First-principles data

When amorphous SiO2/largely crystalline HfO2 with an oxide layer of 75% Y and 25% Mo is calculated with r²SCAN with HSE06's opening (remark: a learned potential made the glass), the calculated slab bandgap is 3.554 eV.